Simulation summary

Sc2LiCu2 (I4/mmm)
functional: PBEsol
remark: without LO-TO splitting
top optical phonon: 349 cm⁻¹